Within DFT-HSE06, a defect pair of a substitutional C atom and O at an interstitial site in elemental silicon (Si) (remark: shallow levels aren't counted) is found to have an only stable charge of 0 e. Within r²SCAN+DMFT at 600 K with a fixed double counting, intermetallic ZrNbSn (I4/mmm) is found to have a magnetic ions' share of the states at the poorer edge of the gap by DMFT, taken as 0 if there is no gap or a wide band sets it of 0.00 %. BiGa2Se4 (bismuth gallium selenide) (P4/nnc) (temperature: 300, mass of: Se, mass: 32.1) was studied in Boltzmann equation in r²SCAN+rVV10, with Se's mass set to 32.1, where its mean lattice thermal conductivity at 300 K by the Boltzmann equation in r2SCAN, with one element's mass changed equals 3.72 W/(m K), its lattice thermal conductivity in its best direction at 300 K by the Boltzmann equation in r2SCAN, with one element's mass changed equals 5.75 W/(m K), its lattice thermal conductivity in its worst direction at 300 K by the Boltzmann equation in r2SCAN, with one element's mass changed equals 2.70 W/(m K), its ratio of the best direction's lattice thermal conductivity to the worst's at 300 K by the Boltzmann equation in r2SCAN, with one element's mass changed equals 2.13, its mean lattice thermal conductivity with one isotope of each element at 300 K by the Boltzmann equation in r2SCAN, with one element's mass changed equals 3.83 W/(m K) and its mean width of the phonons, as a share of their frequency, at 300 K by the Boltzmann equation in r2SCAN, with one element's mass changed equals 1.53 %. Within r²SCAN with HSE06 band edges, a H-site vacancy in KSrCoH6 (potassium strontium cobalt hydride) (F-43m) (in equilibrium with the phases into which the crystal would decompose) is found to have a formation energy with Fermi level at valence band top (charge +1) of -1.42 eV, a formation energy with Fermi level at valence band top (charge 0) of 0.71 eV and a formation energy with Fermi level at valence band top (charge -1) of 5.02 eV. Within r²SCAN with HSE06 band edges, interstitial N in Sr2VN3 (strontium vanadium nitride) (C2/c) (in the growth that favours it most) (remark: further charges may be stable) is found to have a formation energy with Fermi level at valence band top (charge +3) of 0.74 eV, a formation energy with Fermi level at valence band top (charge +1) of 1.10 eV, a formation energy with Fermi level at valence band top (charge 0) of 2.01 eV and a formation energy with Fermi level at valence band top (charge -1) of 3.98 eV. Ba2MgInAl6 (C222) was studied in DFT-r2SCAN, where its mean distance from In to its 4 nearest neighbours equals 2.806 Å. amorphous Si80Ca20 oxide was studied in r²SCAN+rVV10 (remark: a learned potential made the glass), where its harmonic heat capacity (100 K) equals 0.277 J/(g K), its harmonic heat capacity (150 K) equals 0.426 J/(g K), its harmonic heat capacity (200 K) equals 0.548 J/(g K), its harmonic heat capacity (250 K) equals 0.649 J/(g K), its harmonic heat capacity (300 K) equals 0.732 J/(g K) and its harmonic heat capacity (400 K) equals 0.858 J/(g K). Within r²SCAN+U, FeV3O8 (iron vanadium oxide) (C2) is found to have an effective density of valence states at 300 K of 1.9e+19 per cm³, a distance to the next valence band of its spin of 0.32 eV and a distance to the valence top of the other spin of 2.63 eV.